Compound; Space group; Functional; Constant-volume heat capacity (Cv, 50 K) [J/(mol K)]; Constant-volume heat capacity (Cv, 100 K) [J/(mol K)]; Constant-volume heat capacity (Cv, 200 K) [J/(mol K)]; Constant-volume heat capacity (Cv, 298 K) [J/(mol K)]; Constant-volume heat capacity (Cv, 600 K) [J/(mol K)]; Constant-volume heat capacity (Cv, 1000 K) [J/(mol K)]
As4 Cd1 Ge1 In2; I-42m; r²SCAN+rVV10; 71.2; 132.8; 176.8; 188.8; 196.8; 198.4
Bi3 In1 Mo2 O12; C2/c; r²SCAN; 90; 185; 297; 353; 418; 437
Ho2 O14 S2 Te2 Zn1; P-1; r²SCAN; 78; 181; 300; 372; 466; 500
orthorhombic CaHfO3; Pnma; r²SCAN; 15.5; 44.0; 81.5; 99.5; 117.0; 122.0
Ca2 La1 O6 Ta1; Pc; r²SCAN; 36; 91; 166; 201; 235; 244
C15 HfZn2; -; r²SCAN; 25.8; 53.7; 68.4; 71.7; 74.1; 74.4
Zn4InGaO7; P63/mmc; r²SCAN; 42; 108; 204; 255; 304; 317
Sr3Ga3Ge2NbO14; P321; r²SCAN; 83; 205; 352; 435; 529; 557
Fe1 O6 Rh1 Sr2; R-3; r²SCAN+U; 36; 96; 170; 204; 236; 244
Mg1 O4 Pt1 Zn1; Imma; r²SCAN; 15.4; 44.8; 96.6; 128.1; 160.3; 169.4
La2GaN3; C2/c; r²SCAN; 27.6; 64.8; 106.2; 124.8; 142.2; 147.0
C10H12CdN4O4; P-1; r²SCAN+rVV10; 78; 152; 236; 307; 490; 611
Ga5 H1 O8; P6_3mc; r²SCAN; 24; 83; 185; 246; 311; 330
Ge1 S4 Sc2; Pnma; r²SCAN; 38.5; 91.7; 142.8; 158.9; 170.8; 172.9
manganese cordierite Mn2Al4Si5O18; -; r²SCAN+U; 58; 174; 348; 461; 624; 682
Ba4 Cd3 Gd2 S10; Cmc2_1; r²SCAN+rVV10; 167; 312; 418; 446; 467; 471